Crystal & Symmetry & System & Functional & Result \\
\hline
Mn3Ga2Si & Cmmm & on the lattice of Mn3Al2Si & PBEsol+DMFT & maximum PM-phase persistent d-shell moment 2.374 Bohr magnetons; maximum short-time (τ = 0) d-shell moment 2.849 Bohr magnetons \\
Cs2OsBrCl5 & I4mm & - & r2SCAN+rVV10 & conduction-band effective mass 4.70 m₀ \\